| formula | space group | theory | result |
|---|---|---|---|
| BaMgPtAl intermetallic | R3m | r2SCAN | distance to the convex hull 97 meV per atom; atomization energy per atom 3.90 eV per atom; N(EF) 0.49 per eV per atom; bare linear specific-heat coefficient γb 4.60 mJ/(mol K²); ρ 5.94 g/cc; E_form (SOC) -0.632 eV per atom |
| FeNiAl2 intermetallic | P4/mmm | r2SCAN | distance to the convex hull 51 meV per atom; atomization energy per atom 4.56 eV per atom; N(EF) 0.51 per eV per atom; bare linear specific-heat coefficient γb 4.84 mJ/(mol K²); ρ 5.95 g/cc |
| La6Ru3Ag | P21/m | r2SCAN | distance to the convex hull 41 meV per atom; atomization energy per atom 4.80 eV per atom; N(EF) 0.66 per eV per atom; bare linear specific-heat coefficient γb 15.5 mJ/(mol K²); ρ 7.08 g/cc |
| Y3IrAu2In3 intermetallic | P-62m | r2SCAN | distance to the convex hull 0.0 meV per atom; atomization energy per atom 4.58 eV per atom; N(EF) 0.60 per eV per atom; bare linear specific-heat coefficient γb 12.60 mJ/(mol K²); ρ 9.90 g/cc; E_form (SOC) -0.879 eV per atom |
| WMnRh2 | I4/mmm | r2SCAN | distance to the convex hull 70 meV per atom; atomization energy per atom 5.76 eV per atom; N(EF) 0.51 per eV per atom; bare linear specific-heat coefficient γb 4.80 mJ/(mol K²); ρ 13.09 g/cc; E_form (SOC) -0.234 eV per atom |
| V2AuGa | P4/nmm | r2SCAN | distance to the convex hull 54 meV per atom; atomization energy per atom 4.09 eV per atom; N(EF) 0.76 per eV per atom; bare linear specific-heat coefficient γb 7.16 mJ/(mol K²); ρ 10 g/cc; E_form (SOC) -0.202 eV per atom |
| Zr2CoPdZn intermetallic | P2_1/m | r2SCAN | distance to the convex hull 69 meV per atom; atomization energy per atom 4.75 eV per atom; N(EF) 0.56 per eV per atom; bare linear specific-heat coefficient γb 6.60 mJ/(mol K²); ρ 8.10 g/cc |
| vanadium gallium tin carbide (V4GaSnC2) | P-6m2 | r2SCAN | distance to the convex hull 46 meV per atom; atomization energy per atom 5.46 eV per atom; N(EF) 0.59 per eV per atom; bare linear specific-heat coefficient γb 11.12 mJ/(mol K²); ρ 6.88 g/cc; E_form (SOC) -0.462 eV per atom |
| Ba2InSn3 intermetallic | Fmmm | r2SCAN | distance to the convex hull 89 meV per atom; atomization energy per atom 3.32 eV per atom; N(EF) 0.58 per eV per atom; bare linear specific-heat coefficient γb 8.28 mJ/(mol K²); ρ 5.75 g/cc; E_form (SOC) -0.613 eV per atom |
| PdBiAs | P213 | r2SCAN | distance to the convex hull 44 meV per atom; atomization energy per atom 3.32 eV per atom; N(EF) 0.33 per eV per atom; bare linear specific-heat coefficient γb 2.37 mJ/(mol K²); ρ 9.87 g/cc; E_form (SOC) -0.210 eV per atom |
| platinum gold germanide (Pt2AuGe4) | R-3m | r2SCAN | distance to the convex hull 61 meV per atom; atomization energy per atom 4.56 eV per atom; N(EF) 0.32 per eV per atom; bare linear specific-heat coefficient γb 5.32 mJ/(mol K²); ρ 11.31 g/cc; E_form (SOC) -0.223 eV per atom |
| protactinium uranium oxide (PaU2O6) | Immm | r2SCAN+U | distance to the convex hull 2 meV per atom; N(EF) 0.26 per eV per atom; bare linear specific-heat coefficient γb 5.40 mJ/(mol K²); ρ 10.8 g/cc; D(EF) with spin-orbit interaction 0.45 per eV per atom |
| calcium nickel germanide (Ca2Ni3Ge2) | Pmma | r2SCAN | distance to the convex hull 0.0 meV per atom; atomization energy per atom 4.21 eV per atom; N(EF) 0.56 per eV per atom; bare linear specific-heat coefficient γb 9.17 mJ/(mol K²); ρ 5.35 g/cc |
| SrCaAu4In2 intermetallic | R-3m | r2SCAN | distance to the convex hull 63 meV per atom; atomization energy per atom 3.42 eV per atom; N(EF) 0.40 per eV per atom; bare linear specific-heat coefficient γb 7.52 mJ/(mol K²); ρ 10 g/cc; E_form (SOC) -0.625 eV per atom |
| europium protactinium nitride (EuPaN2) | R-3m | r2SCAN | distance to the convex hull 0.0 meV per atom; atomization energy per atom 6.21 eV per atom; N(EF) 0.33 per eV per atom; bare linear specific-heat coefficient γb 3.08 mJ/(mol K²); ρ 10.58 g/cc; E_form (SOC) -1.703 eV per atom |
| zirconium ruthenium platinum silicide (Zr2RuPt3Si4) | P-4m2 | r2SCAN | distance to the convex hull 40 meV per atom; atomization energy per atom 6.32 eV per atom; N(EF) 0.31 per eV per atom; bare linear specific-heat coefficient γb 7.4 mJ/(mol K²); ρ 10.19 g/cc; E_form (SOC) -0.980 eV per atom |